Calculated properties

crystal & space group & case & functional & result \\
\hline
C$_{4}$H$_{6}$ClN$_{3}$O$_{5}$ & Pca2$_{1}$ & - & r2SCAN+rVV10 & mean electron mass 7.40 electron masses \\
SnFe2I6 & C2/m & - & r2SCAN+rVV10 & largest spin moment on one atom 3.567 μB \\
Zn2Fe3CrO8 & R-3m & at 600 K & r2SCAN+U & frequency below which heat is carried in 100 nm grains (50%) 90 cm-1; frequency below which heat is carried in 100 nm grains (90%) 234 cm-1 \\
Ca$_{2}$Ag$_{3}$Ge & Fmmm & - & r2SCAN & colour CIELAB (L*) 81; colour CIELAB (a*) 5; colour CIELAB (b*) -1; colour CIELAB (C*) 5 \\